Simulation summary

At the rev-vdW-DF2 level, tetragonal bismuth sulfide iodide (BiSI) [No. 129] shows a calculated band gap of 0.17 eV. When BiSI (Pnma) is measured, the optical gap is 1.58 eV (light polarised E perpendicular to c).
At the r2SCAN level, tetragonal Er5Ru2Zn2 [No. 139] shows a volume of 21.3 Å³/atom.